Computed values

With r2SCAN+rVV10, we obtain for S (sulfur) in P3₂21 a volume of the unit cell of 213.8 Å³, a number of atoms in the cell of 9 and a volume per atom of 23.76 Å³.

Calculations on As1 Bi3 In4 in R3m with PBEsol yield a volume of the unit cell (hexagonal axes) of 849.2 Å³ and a number of formula units Z of 3.

Calculations on Ag2 Be1 Sn1 Te4 in I-4 with r²SCAN yield a volume of the unit cell of 485.3 Å³ and a number of formula units Z of 2.

With r²SCAN, we obtain for Al2 Sc8 Sn1 in C2/m a volume of the unit cell (Z = 2) of 489.3 Å³.

With r2SCAN+rVV10, we obtain for Cu1 Hg2 Na2 Y2 in I4/mmm a volume of the unit cell of 347.6 Å³ and a number of formula units Z of 2.

With r²SCAN, we obtain for Co1 F8 Ru1 in C2/m a volume of the unit cell (Z = 2) of 253.2 Å³.

Calculations on Pt1 Sb1 Th1 in F-43m with r²SCAN yield a volume of the unit cell (12 atoms) of 316.8 Å³ and a volume per atom of 26.40 Å³.

With r²SCAN, we obtain for BiAuW2O8 in C2/c a volume of the unit cell of 674.4 Å³, a number of formula units Z of 4 and a volume per atom of 14.05 Å³.

With r²SCAN, we obtain for Ni6CuAl in P4/mmm a volume of the unit cell of 86.80 Å³ and a number of atoms in the cell of 8.

Calculations on AsCrF6 in R-3 with PBEsol yield a volume of the unit cell (hexagonal axes, Z = 3) of 320.2 Å³ and a volume per atom of 13.34 Å³.

With HSE06, we obtain for Rb3Na2I5 in Immm a volume of the unit cell (20 atoms) of 851.3 Å³.

Calculations on K3LiV2F9 in C2/m with r2SCAN+U yield a volume of the unit cell of 394.2 Å³ and a number of atoms in the cell of 30.

With r²SCAN, we obtain for Ga6AlInAs6Sb2 in Pm a volume of the unit cell of 398.6 Å³ and a number of formula units Z of 1.

Calculations on alpha-quartz silica with LDA yield a volume of the unit cell of 109.8 Å³, a number of atoms in the cell of 9 and a volume per atom of 12.20 Å³.

Calculations on Gd2 Ir1 O5 in C2/m with r²SCAN yield a volume of the unit cell (Z = 4) of 443.8 Å³ and a volume per atom of 13.87 Å³.

With r²SCAN, we obtain for Mg1 Pb4 S2 Se3 in Immm a volume of the unit cell of 531.8 Å³ and a number of formula units Z of 2.

Calculations on Co1 In3 Tm8 in P6₃mc with r²SCAN yield a volume of the unit cell (Z = 2) of 615.4 Å³.

With r2SCAN+rVV10, we obtain for Sb2 Sn2 Sr1 in R-3m a volume of the unit cell (hexagonal axes, 15 atoms) of 482.0 Å³.

Calculations on ZnSe in P63mc with PET-OMat-S (machine-learned potential) yield a volume of the unit cell of 472.7 Å³ and a number of atoms in the cell of 20.

With r²SCAN, we obtain for Eu2 N2 Pt1 in I4/mmm a volume of the unit cell (10 atoms) of 163.8 Å³ and a volume per atom of 16.38 Å³.

Calculations on Cd1 Mg1 Te2 in R3m with revM06 yield a volume of the unit cell (hexagonal axes, 12 atoms) of 408.6 Å³ and a volume per atom of 34.05 Å³.

Calculations on BaCuSn3 in I4mm with r²SCAN yield a volume of the unit cell (10 atoms) of 269.3 Å³.

With optB86b-vdW, we obtain for 4Hb-TaS2 in P63/mmc a volume of the unit cell of 228.1 Å³ and a number of formula units Z of 4.

With r²SCAN, we obtain for Na2GeSe3 in P21/c a volume of the unit cell (Z = 4) of 643.0 Å³.

With r²SCAN, we obtain for Cd1 Cr4 S8 Zn1 in F-43m a volume of the unit cell of 1045 Å³ and a number of atoms in the cell of 56.

Calculations on Cd2 Hg1 S6 Zn3 in P3m1 with PBEsol yield a volume of the unit cell of 263.2 Å³ and a number of atoms in the cell of 12.

With r²SCAN, we obtain for Ga2 Mg7 Pd2 in C2/m a volume of the unit cell (Z = 2) of 397.3 Å³.

With RPBE, we obtain for Cd5S4Se in I-4m2 a volume of the unit cell of 563.8 Å³ and a number of formula units Z of 2.

With rVV10, we obtain for Mg1 S2 Sn1 in P6₃mc a volume of the unit cell of 205.5 Å³, a number of formula units Z of 2 and a volume per atom of 25.69 Å³.

With r²SCAN, we obtain for Al4 La1 Li2 in R-3m a volume of the unit cell (hexagonal axes) of 423.8 Å³ and a number of atoms in the cell of 21.

Calculations on Au9 Rh1 Y5 in I4mm with r²SCAN yield a volume of the unit cell of 617.1 Å³, a number of atoms in the cell of 30 and a volume per atom of 20.57 Å³.

Calculations on Au1 Pd1 in Pm-3m with PBEsol yield a volume of the unit cell (Z = 1) of 31.61 Å³.